1. sapphire (alumina), N_O: r²SCAN with HSE06 band edges (remark: further charges may be stable) emission linewidth at 300 K for electron capture by the 0 charge state 0.83 eV